Computed values

| formula | space group | system | method | remark | result |
|---|---|---|---|---|---|
| alpha-magnesium orthogermanate | - | - | DFT-r2SCAN | - | elastic constant (C44) 67.1 GPa; elastic constant (C55) 73.7 GPa; elastic constant (C66) 59.8 GPa |
| LiYbO2 | I41/amd | (001) surface, ending in O over LiYb, from the bulk band edges | DFT-r2SCAN | - | surface electron affinity 3.15 eV |
| ScRuN | Amm2, no. 38 | - | DFT-r2SCAN | - | density 7.20 g/cm³; energy above competing phases 236 meV/atom; cohesive energy 6.25 eV/atom; states at Fermi level 0.34 per eV per atom |
| LaCuOSe(102) (P4/nmm)/BaSnO3(110) (Pm-3m) interface | - | - | r2SCAN+rVV10 | - | work of separation 1.18 J/m²; shortest distance across 2.37 Å; interface dipole -0.395 eV |
| Pd4Pt2Bi | C2/m, no. 12 | - | DFT-r2SCAN | - | colour CIELAB (L*) 84; colour CIELAB (a*) 0.00; colour CIELAB (b*) 3; colour CIELAB (C*) 3 |
| (10-10)-oriented Ta2CN surface | P63/mmc, no. 194 | - | DFT-r2SCAN | - | work function 4.38 eV |
| Ti4Ta2C5 | C2/m, no. 12 | - | DFT-r2SCAN | - | interband ε2 (0.5 eV) 45; interband ε2 (0.75 eV) 32; interband ε2 (1 eV) 22; interband ε2 (1.25 eV) 22; interband ε2 (1.5 eV) 23; interband ε2 (2 eV) 19 |
| 2H-barium nickel trioxide | - | interstitial hydrogen | r2SCAN with HSE06 band edges | - | unpaired electrons (charge +1) 0.00; unpaired electrons (charge 0) 1; unpaired electrons (charge -1) 2 |
| Ca2Rh5GeSi2 | P4/mbm, no. 127 | - | DFT-r2SCAN | - | width of hyperbolic range 0.00 eV; mean interband ε2 from 800 to 2500 nm 28 |
| Zr2TiHfN4 | P3m1, no. 156 | - | WC | - | density of states within about 0.2 eV of the Fermi level 0.293 states/eV per atom |
| Pt2In3 | P-3m1, no. 164 | [0001] axis strained by -4.5%, remaining dimensions unchanged | DFT-HSE06 | - | calculated band gap 0.00 eV |
| Ba2Cu3O5 | Cmmm | at 300 K | DFT-r2SCAN | - | lattice thermal conductivity (a) 7.0 W/(m K); lattice thermal conductivity (b) 4.9 W/(m K); lattice thermal conductivity (c) 3.0 W/(m K) |
| Nb3SBr7 | P3m1, no. 156 | vacant niobium site | r2SCAN+rVV10 with HSE06 band edges | further charges may be stable | unpaired electrons (charge -1) 0.00; unpaired electrons (charge -2) 1 |
| aluminium trifluoride | P4/nmm, no. 129 | vacant fluorine site, 8j site at (0.12, 0.12, 0.09) | r2SCAN with HSE06 band edges | - | emission width at 300 K (hole capture at charge 0) 1.02 eV |
| La31SnO32Se8S16 | Cm, no. 8 | - | DFT-HSE06 | - | calculated band gap 1.79 eV |
| RbSnH | P21/m, no. 11 | - | HLE17 | - | calculated band gap 0.87 eV |